Computed values

1. AgS2 (Cc, #9): r2SCAN meta-GGA elastic constant (C44) 10.1 GPa, elastic constant (C55) 10.7 GPa, elastic constant (C66) 14.4 GPa, elastic constant (C15) 5.1 GPa, elastic constant (C25) -5.2 GPa, elastic constant (C35) -5.0 GPa
2. Sr5Al2As6 (Pbam, #55): r2SCAN+rVV10 hole mass (along c) 0.23 m_e, hole mass (along b) 1.5 m_e, hole mass (along a) 39 m_e